Calculations on SrPtSn intermetallic (P2_13) with AM05 yield a conventional cell volume of 335.2 Å³, a number of formula units Z of 4 and a volume per atom of 27.93 Å³.
With r2SCAN meta-GGA, we obtain for W3MoSi8 (P4/mmm) a unit cell volume (12 atoms) of 160.8 Å³.
With r2SCAN meta-GGA, we obtain for InGa2AlS6 (indium gallium aluminum sulfide) (R3) a unit cell volume (hexagonal axes) of 566.8 Å³ and a number of formula units Z of 3.
Calculations on Ti2Rh intermetallic (Fd-3m) with HSE06 hybrid DFT yield a cell volume V (24 atoms) of 360.8 Å³.
With HSE06 hybrid DFT, we obtain for Pb2FeTaO6 (lead iron tantalum oxide) (I4mm) a cell volume (20 atoms) of 269.6 Å³ and a volume per atom of 13.48 Å³.
Calculations on S3 Ta1 Te1 W1 (P3m1) with HSE06+D3(BJ) yield a conventional cell volume of 113.3 Å³ and a number of formula units Z of 1.
Calculations on SrCuSb (strontium copper antimonide) (P-6m2) with DFT (PBEsol) yield a volume of the conventional unit cell of 76.44 Å³ and a number of atoms in the cell of 3.
Calculations on O10 P1 Ta1 V2 (Pm) with DFT (PBE) yield a volume of the unit cell (14 atoms) of 189.6 Å³.
Calculations on Sc2TiIr3 (P2/m) with r2SCAN meta-GGA yield a unit cell volume of 96.22 Å³ and a number of formula units Z of 1.
Calculations on Au3Cu5O4 (gold copper oxide) (C2) with DFT (PBEsol) yield a unit-cell volume of 341.6 Å³ and a number of atoms in the cell of 24.
With r2SCAN+rVV10, we obtain for Ag1 Nb1 S4 Si1 (P4_122) a unit cell volume of 530.3 Å³ and a number of atoms in the cell of 28.
With DFT (PBE), we obtain for NbP (niobium phosphide) (I4_1md) a unit cell volume (8 atoms) of 127.8 Å³ and a volume per atom of 15.98 Å³.
Calculations on Ga1 Mg2 N4 P1 (Pmn2_1) with r2SCAN+rVV10 yield a cell volume (16 atoms) of 174.7 Å³.
Calculations on Rb2CsNbS4 (rubidium cesium niobium sulfide) (I-42m) with DFT (PBEsol) yield a unit cell volume (Z = 2) of 640.8 Å³ and a volume per atom of 40.05 Å³.
Calculations on elpasolite Cs2KCuF6 with DFT (PBE) yield a cell volume V (Z = 4) of 762.8 Å³.
Calculations on PtAl2 intermetallic (P4/mmm) with PW91 yield a unit cell volume (3 atoms) of 53.70 Å³.
Calculations on Si3C (R3m) with DFT (PBE) yield a conventional cell volume (hexagonal axes, Z = 3) of 178.0 Å³ and a volume per atom of 14.83 Å³.
Calculations on Li3GeSb3Te7 (R3) with r2SCAN+rVV10 yield a unit cell volume (hexagonal axes) of 1184 Å³ and a number of formula units Z of 3.
Calculations on ordered Rb0.5K0.5Ti2W5Bi (P4mm) with r2SCAN+rVV10 yield a unit-cell volume (18 atoms) of 379.6 Å³.
With SevenNet-l3i5 (machine-learned potential), we obtain for As1 Bi1 Fe1 S1 (P4/nmm) a volume of the conventional unit cell of 144.6 Å³ and a number of atoms in the cell of 8.
Calculations on As1 Cd4 Cs1 P2 (P4/mmm) with SG4 yield a cell volume of 206.3 Å³ and a number of atoms in the cell of 8.
Calculations on ordered In0.5Ga0.5S (P2_1/m) with WC yield a cell volume (8 atoms) of 214.8 Å³.
Calculations on CrCoP (chromium cobalt phosphide) (Pnma) with PET-OMat-S (machine-learned potential) yield a unit cell volume (12 atoms) of 134.0 Å³.
Calculations on NiHgAl4 intermetallic (R-3m) with MACE-MPA-0 (machine-learned potential) yield a volume of the conventional unit cell (hexagonal axes, 18 atoms) of 318.6 Å³ and a volume per atom of 17.70 Å³.
With r2SCAN meta-GGA, we obtain for TiSi2 (I4/mmm) a conventional cell volume (Z = 2) of 96.90 Å³ and a volume per atom of 16.15 Å³.
With DFT-LDA, we obtain for VCoGe (P63/mmc) a conventional cell volume of 70.35 Å³ and a number of atoms in the cell of 6.
With r2SCAN meta-GGA, we obtain for ordered Ga0.75Al0.25P0.75As0.25 (Amm2) a cell volume (16 atoms) of 334.7 Å³.
With HSE06 hybrid DFT, we obtain for AgSn2 intermetallic (I4/mcm) a unit-cell volume (12 atoms) of 285.9 Å³.
With DFT (PBE), we obtain for Tm3YO6 (R-3) a cell volume V (hexagonal axes, Z = 6) of 876.0 Å³.
With r2SCAN meta-GGA, we obtain for ZnAl2O4 spinel (Fd-3m) a unit cell volume of 527.6 Å³, a number of formula units Z of 8 and a volume per atom of 9.422 Å³.
Calculations on YHfZr2 intermetallic (Pmm2) with PET-OMat-S (machine-learned potential) yield a unit cell volume of 99.56 Å³ and a number of atoms in the cell of 4.
With DFT (PBE), we obtain for KBaI3 (potassium barium iodide) (P4/mbm) a volume of the conventional unit cell of 558.2 Å³ and a number of atoms in the cell of 10.